Simulation summary

[HSE06+D3(BJ)] NbSn2Se2S4 (space group C2/m, #12), +1.5% biaxial strain in the (001) plane: theoretical E_gap = 0.00 eV